DFT results

We ran MACE-MPA-0 (machine-learned potential) on HfZr2S6 (P-3m1) and found that its conventional cell volume (9 atoms) is 165.9 Å³ and its volume per atom is 18.43 Å³.

When Au3In (I4/mmm) is calculated with SOGGA, the conventional cell volume (16 atoms) is 281.8 Å³ and the volume per atom is 17.61 Å³.